compound & space group & case & theory & computed band gap [eV] & expt. \\
\hline
Ag2InAlTe4 & I-4 & - & GW (G₀W₀@r²SCAN) & 1.6 & - \\
ordered Mg0.75Hg0.25O & P-6m2 & - & HSE & 1.1 & - \\
Pd3Ag3Au2 & Immm & - & r²SCAN & 0.0 & - \\
PuSi2 (plutonium disilicide) & P6/mmm & - & r²SCAN & 0.0 & - \\
Ba2GdCu5S6 & C2/m & - & r²SCAN & 1.1 & - \\
LaPuO2I2 & P4mm & - & HSE & 3.0 & - \\
ZnInGa2 & P21/m & - & r²SCAN & 0.0 & - \\
ScHfIrPd & F-43m & (110) surface, 9.2 Å film & MVS & 0.0 & - \\
Ni5SiAs & P4/mmm & uniaxial [001] strain of -1% & SCAN+rVV10 & 0.0 & - \\
CaAs2S3O & Cm & - & DD-RSH-CAM & 2.2 & - \\
beta-cristobalite silicon(IV) oxide & I-42d & - & GGA-PBEsol & 5.9 & SiO2 (α-quartz, P3121): band gap = 8.9 eV \\
Ag16Hg8Sn7WSe8S24 & Cm & - & HSE & 0.0 & - \\
BaCoNiAs2 & I-4m2 & - & DFT-LDA & 0.0 & - \\
BaLaTi2O6 & P4/mmm & - & r²SCAN & 0.0 & - \\
Mn3O5F & C2/m & - & HSE & 0.0 & - \\
RbInW2O8 & P-3m1 & - & r²SCAN & 5.2 & - \\